Calculated properties

| compound | symmetry | system | functional | remark | result |
|---|---|---|---|---|---|
| Ag2CuGeS4 | I-4 | - | DFT (r2SCAN) | - | density ρ 4.803 g/cc; mean distance to the closest neighbouring atom 2.315 Å; lattice parameter a 5.635 Å; cell length c 10.45 Å; average Ge-site bond length (4 nearest neighbors) 2.240 Å |
| Nb2MoO8 | P1 | - | DFT (r2SCAN) | signs depend on the cell's orientation | electro-optic tensor element r42 -0.27 pm/V; electro-optic tensor element r51 -0.14 pm/V; electro-optic tensor element r63 0.13 pm/V; electro-optic tensor element r62 0.05 pm/V; electro-optic tensor element r13 -0.04 pm/V; electro-optic tensor element r41 0.02 pm/V |
| LiSc(CO3)2 | R-3 | - | DFT (r2SCAN) | - | CBM effective mass 2.30 m_e |
| Rb2PaNp3O12 | P1 | - | r2SCAN shifted to the HSE06 gap | - | refractive index at 589 nm for light polarized at 37° to b 1.95; refractive index at 589 nm in a direction 28° from the a axis 1.96; n(589 nm) at 14° from c 1.98 |
| alpha-arsenic selenide | - | - | r2SCAN+rVV10 | - | mean atoms-in-molecules (AIM) charge on As 0.54 e; mean atoms-in-molecules (AIM) charge on Se -0.36 e |
| KAgCaSeS | P-1 | - | r2SCAN+D3(BJ) | - | mean clamped-ion dielectric constant 3.989; polarization-averaged long-wavelength refractive index 1.997 |
| ordered ScAl0.25Ga0.75 | Cm | at 5 GPa | hybrid DFT (HSE06) | - | electronic DOS in a window of about ±0.2 eV centered on the Fermi energy 0.682 states/eV per atom |
| CaAuGa6 | P4/mmm | - | DFT (r2SCAN) | - | N(EF) with SOC 0.26 per eV per atom |
| TaVRh | Amm2 | - | DFT (r2SCAN) | - | Re εr at 633 nm wavelength 1.9; ε2 at 633 nm 33 |
| SiGe(110) (F-43m)/Si3Ge(112) (P-4m2) [diamond structure (110)] interface | - | - | r2SCAN+rVV10 with dielectric-dependent hybrid r2SCAN band edges | not checked against measurements | hole barrier from SiGe into Si3Ge 0.19 eV; electron barrier from Si3Ge into SiGe 0.40 eV |
| Au2SiSb | R-3m | lattice fixed to that of Au2GeSb | hybrid DFT (HSE06) | - | computed bandgap 0.00 eV |
| lanthanum dititanate | Cmc2_1 | - | DFT (r2SCAN) | - | self-trapped electron level depth 1.02 eV; self-trapping energy of the electron polaron 0.31 eV; energy level below the CBM of an electron self-trapped on Ti 1.02 eV |